Computed values

Pt5CdP (P4/mmm); r2SCAN meta-GGA; permittivity at 633 nm (ε2): 29
tetragonal LaPdGa3 (I-4m2, tetragonal); r2SCAN meta-GGA; permittivity at 633 nm (ε1): 0.38; permittivity at 633 nm (ε2): 18
perovskite calcium ferrate(IV) (Pnma, orthorhombic); r2SCAN+U; permittivity at 633 nm (ε1): 3.9; permittivity at 633 nm (ε2): 4.7
hexagonal Cu2TiAl (P6_3/mmc, hexagonal); r2SCAN meta-GGA; permittivity at 633 nm (ε1): 3.8; permittivity at 633 nm (ε2): 21
hexagonal Zr2WB6 (P6/mmm, hexagonal); r2SCAN meta-GGA; permittivity at 633 nm (ε1): -4.6; permittivity at 633 nm (ε2): 14
orthorhombic Ca4AuGe3 (Pmm2, orthorhombic); r2SCAN meta-GGA; permittivity at 633 nm (ε1): 5.5; permittivity at 633 nm (ε2): 13
triclinic Mg2Zn4Ga3 (P-1, triclinic); r2SCAN meta-GGA; permittivity at 633 nm (ε1): -24; permittivity at 633 nm (ε2): 36
monoclinic La3Au2N (C2/c, monoclinic); r2SCAN meta-GGA; permittivity at 633 nm (ε1): -1.4; permittivity at 633 nm (ε2): 8.9
Sc6Si2SbSe3 (C2/m); r2SCAN meta-GGA; permittivity at 633 nm (ε1): 3.6; permittivity at 633 nm (ε2): 14
rhombohedral LaMg2Ag2Sn2 (R-3m, rhombohedral); r2SCAN meta-GGA; permittivity at 633 nm (ε1): 7.0; permittivity at 633 nm (ε2): 20
tetragonal BaLaGa (P4/nmm, tetragonal); r2SCAN meta-GGA; permittivity at 633 nm (ε1): 0.63; permittivity at 633 nm (ε2): 16
tetragonal Sr2MgAg3Ge4 (P-4m2, tetragonal); r2SCAN meta-GGA; permittivity at 633 nm (ε1): -4.1; permittivity at 633 nm (ε2): 5.2
tetragonal SrAuIn3 (I4mm, tetragonal); r2SCAN meta-GGA; permittivity at 633 nm (ε1): -6.5; permittivity at 633 nm (ε2): 20
monoclinic Y6SbAs2P3 (C2/m, monoclinic); r2SCAN meta-GGA; permittivity at 633 nm (ε1): 7.8; permittivity at 633 nm (ε2): 10
YMn6Ga2Sn4 (P6/mmm); r2SCAN meta-GGA; permittivity at 633 nm (ε1): -4.5; permittivity at 633 nm (ε2): 20
rocksalt germanium monosulfide (Fm-3m, cubic); r2SCAN meta-GGA; permittivity at 633 nm (ε1): 18; permittivity at 633 nm (ε2): 40
Pd5GaSe (P4/mmm); r2SCAN meta-GGA; permittivity at 633 nm (ε1): -10; permittivity at 633 nm (ε2): 23
La4CoRu3Si4 (P-4m2); r2SCAN meta-GGA; permittivity at 633 nm (ε1): 7.7; permittivity at 633 nm (ε2): 17
hexagonal Zr6PTe2 (P-62m, hexagonal); r2SCAN meta-GGA; permittivity at 633 nm (ε1): -0.52; permittivity at 633 nm (ε2): 32
cubic Nb6RuPt (Pm-3, cubic); r2SCAN meta-GGA; permittivity at 633 nm (ε1): -9.1; permittivity at 633 nm (ε2): 39
tetragonal RuCu2Al3 (P4/mmm, tetragonal); r2SCAN meta-GGA; permittivity at 633 nm (ε1): -2.6; permittivity at 633 nm (ε2): 18
orthorhombic La2Pd5Ga5 (Pmmm, orthorhombic); r2SCAN meta-GGA; permittivity at 633 nm (ε1): -3.3; permittivity at 633 nm (ε2): 12
rhombohedral Sr2Pd3Au (R-3m, rhombohedral); r2SCAN meta-GGA; permittivity at 633 nm (ε1): -2.8; permittivity at 633 nm (ε2): 23
orthorhombic Sr2Ru2GeN (Immm, orthorhombic); r2SCAN meta-GGA; permittivity at 633 nm (ε1): 1.2; permittivity at 633 nm (ε2): 11
orthorhombic MoFeB2 (Amm2, orthorhombic); r2SCAN meta-GGA; permittivity at 633 nm (ε1): 1.1; permittivity at 633 nm (ε2): 24
CePaN2 (R-3m); r2SCAN meta-GGA; permittivity at 633 nm (ε1): -0.76; permittivity at 633 nm (ε2): 6.7
hexagonal ZrNb6Sn6 (P6/mmm, hexagonal); r2SCAN meta-GGA; permittivity at 633 nm (ε1): 1.4; permittivity at 633 nm (ε2): 22
orthorhombic CaMgAg6 (Pmm2, orthorhombic); r2SCAN meta-GGA; permittivity at 633 nm (ε1): -18; permittivity at 633 nm (ε2): 6.3
cubic MgRhSb (F-43m, cubic); r2SCAN meta-GGA; permittivity at 633 nm (ε1): -2.1; permittivity at 633 nm (ε2): 7.4
orthorhombic Sc6Ga5Al (Immm, orthorhombic); r2SCAN meta-GGA; permittivity at 633 nm (ε1): -1.6; permittivity at 633 nm (ε2): 28
Cu2AuZn (Pmm2); r2SCAN meta-GGA; permittivity at 633 nm (ε1): -15; permittivity at 633 nm (ε2): 4.1
monoclinic Ni2PtTe6 (C2/m, monoclinic); r2SCAN+rVV10; permittivity at 633 nm (ε1): -11; permittivity at 633 nm (ε2): 25